{"compound": "Ni12CuGe3", "space_group": "P4/mmm", "method": "r2SCAN+SOC", "magnetic hardness parameter": 1.48, "theoretical maximum energy product [kJ/m³]": 10, "spin magnetization μ₀M [T]": 0.22}